First-principles data

With PET-OMAD-S (machine-learned potential), we obtain for N4NbTa2Ti (space group P2/m, monoclinic) a unit cell volume of 81.93 Å³, a number of atoms in the cell of 8 and a volume per atom of 10.24 Å³. With PBE, we obtain for Al8Co7Ga8Hf6 (space group Fm-3m, cubic) a unit cell volume of 1728 Å³, a number of formula units Z of 4 and a volume per atom of 14.90 Å³.